As4 Pt3 Sc1 Sr2 (P-4m2) by r2SCAN meta-GGA => reflectance trough wavelength 670 nm, reflectance R(λ_dip) 36 %
Cu1 S4 Sn1 Zr1 (Imma) by r2SCAN meta-GGA => reflectance trough wavelength 490 nm, reflectance R(λ_dip) 27 %
Cr1 Pt1 Ti2 (P4/mmm) by r2SCAN meta-GGA => reflectance trough wavelength 520 nm, reflectance R(λ_dip) 52 %
C1 Ho5 Si3 (P63/mcm) by r2SCAN meta-GGA => reflectance trough wavelength 670 nm, reflectance R(λ_dip) 41 %
Be26 La1 U1 (F432) by r2SCAN meta-GGA => reflectance trough wavelength 520 nm, reflectance R(λ_dip) 45 %
Zr3RhPd2 (Cmmm) by r2SCAN meta-GGA => reflectance trough wavelength 420 nm, reflectance R(λ_dip) 33 %
Bi1 Ga1 Ge2 (I-42d) by r2SCAN+rVV10 => reflectance trough wavelength 560 nm, reflectance R(λ_dip) 41 %
Ni12 Ta1 Ti3 (P4/mmm) by r2SCAN meta-GGA => reflectance trough wavelength 540 nm, reflectance R(λ_dip) 61 %
Hf3NiAu2Zn3 (P-62m) by r2SCAN meta-GGA => reflectance trough wavelength 520 nm, reflectance R(λ_dip) 53 %
Mg2Ni (I4/mmm) by r2SCAN meta-GGA => reflectance trough wavelength 480 nm, reflectance R(λ_dip) 53 %
Nb1 Rh2 Ti3 (P4/mmm) by r2SCAN meta-GGA => reflectance trough wavelength 440 nm, reflectance R(λ_dip) 49 %
Al8 Eu1 Fe4 (I4/mmm) by r2SCAN meta-GGA => reflectance trough wavelength 510 nm, reflectance R(λ_dip) 45 %
La3 Sn4 Zn4 (Immm) by r2SCAN meta-GGA => reflectance trough wavelength 600 nm, reflectance R(λ_dip) 49 %
YIr3Ge2 (P6/mmm) by r2SCAN meta-GGA => reflectance trough wavelength 420 nm, reflectance R(λ_dip) 35 %
ScSi2 (scandium disilicide) (Cmcm) by r2SCAN meta-GGA => reflectance trough wavelength 440 nm, reflectance R(λ_dip) 47 %
As1 Pd1 S1 (Pca21) by r2SCAN meta-GGA => reflectance trough wavelength 460 nm, reflectance R(λ_dip) 42 %